DFT results

When Ta₃NbMo₂ [P4/mmm, no. 123] is calculated with MS-B86bl, the conventional cell volume is 101.5 Å³, the number of atoms in the cell is 6 and the volume per atom is 16.92 Å³.
When PbSnCdSe₃ [P2₁/m, no. 11] is calculated with SOGGA, the conventional cell volume (12 atoms) is 330.7 Å³.
We ran r2SCAN+D4 on CaMgSi [Pnma, no. 62] and found that its conventional cell volume (Z = 4) is 271.4 Å³.
When InO [I4/mmm, no. 139] is calculated with LDA, the conventional cell volume is 139.4 Å³ and the number of formula units Z is 4.